Simulation summary

We ran r²SCAN on ordered Sr0.5Ca0.5HfO3 (Imm2, #44) and found that its calculated Eg is 4.70 eV.

We ran r2SCAN+rVV10 on C16H9N3O2 (Cc) and found that its mean Bader charge on carbon atoms is 0.19 e, its mean Bader charge on hydrogen atoms is 0.09 e, its mean Bader charge on oxygen atoms is -1.16 e and its mean Bader charge on nitrogen atoms is -0.52 e.

When In2UBr4Cl2 (C2/m, #12) is calculated with r2SCAN+U, the magnitude of the Br quadrupole coupling constant is 52.3 MHz, the highest NQR transition frequency for Br is 26.5 MHz, the electric field gradient (EFG) Vzz at chlorine nuclei is 4.93 ×10²¹ V/m², the ηQ(Cl) is 0.37, the magnitude of the Cl quadrupole coupling constant is 9.74 MHz and the highest NQR transition frequency for Cl is 4.98 MHz.

We ran PET-OMat-S (machine-learned potential) on Pb2CdSnTe4 (P4mm, #99) and found that its frequency of the lowest Γ-point optical mode (negative values denote imaginary frequencies) is -39.06 cm^-1.

We ran r²SCAN on LaIrSi2 (Cmcm, #63) and found that its electric field gradient (EFG) Vzz at lanthanum nuclei is 4.25 ×10²¹ V/m², its ηQ(La) is 0.28, its magnitude of the La quadrupole coupling constant is 21.2 MHz and its highest NQR transition frequency for La is 4.50 MHz.

We ran r²SCAN on Fe7Ga (I4/mmm, #139) (+1.5% biaxial strain parallel to (110)) and found that its frequency of the lowest Γ-point optical mode (negative values denote imaginary frequencies) is 147.4 cm^-1.

We ran r²SCAN on MgBe2P2 (P-3m1, #164) (T = 600 K) and found that its single-grain lattice thermal conductivity κl (a axis, 100 nm grain) is 5.6 W/(m K), its κL along b in a single 100 nm grain is 5.6 W/(m K) and its lattice thermal conductivity κL of an individual 100 nm crystallite along the c axis is 4.0 W/(m K).

When non-crystalline Sb28Te41S31 is calculated with r2SCAN with HSE06's shift (remark: a learned potential made the glass), the optical constant n at 1550 nm is 3.957.

When AlTi3N5 (Pbam, #55) is calculated with r²SCAN, the enthalpy of formation is -1.52 eV atom⁻¹.

When CuFeSc2O5 (P-6m2, #187) is calculated with r2SCANh, the calculated smallest valence-to-conduction band separation at the same k-point is 1.67 eV, the mass per unit volume is 4.48 g/cm³ and the energy above the convex hull of competing phases is 19 meV atom⁻¹.

When Bi3TeS2 (P-3m1, #164) is calculated with r2SCAN+rVV10, the plasma frequency is 0.34 eV, the root-mean-square Fermi velocity is 1.80 ×10⁵ m/s, the product of resistivity and mean free path is 910 ×10⁻¹⁶ Ω m², the smallest intraband plasma frequency is 0.07 eV, the ħω_p (max) is 0.41 eV and the figure of merit ρλ along the optimal transport axis is 617 ×10⁻¹⁶ Ω m².

When LiTl2RhBr6 (P-3m1, #164) is calculated with r2SCAN+rVV10 shifted to the HSE06 gap, the calculated energy difference ΔE (absorption onset minus band gap) is 0.22 eV, the E_onset (direct absorption, α = 10/μm) is 3.62 eV, the linear absorption coefficient (direct transitions, 589 nm) is 0.00 per μm and the η_max of an ideal 0.5 μm thick solar cell (direct transitions only) is 5.9 %.

We ran rev-vdW-DF2 on Sn3Si6C (Imm2, #44) (+3% biaxial strain parallel to (001)) and found that its V/N is 23.1 Å3/atom.

We ran r²SCAN on Rb2Co3S4 (Ibam, #72) (T = 300 K) and found that its lattice thermal conductivity is 2.0 W/(m K), its isotopically pure lattice thermal conductivity is 2.1 W/(m K), its lattice thermal conductivity at a grain size of 100 nm is 1.6 W/(m K), its lattice thermal diffusivity (D_lat) is 1.2 mm²/s, its CV per unit volume is 1.69 MJ/(m³ K) and its heat-capacity-weighted relative anharmonic linewidth (% of phonon frequency) is 1.7.

We ran r2SCAN and r2SCAN+rVV10 on Na3As-type Na3Sb and found that its highest polar LO phonon frequency is 209 cm^-1.

We ran r²SCAN on Fe6Ga5 (C2/m, #12) and found that its d ln μ/d ln V of the magnetic moment μ is 0.71 and its B is 136 GPa.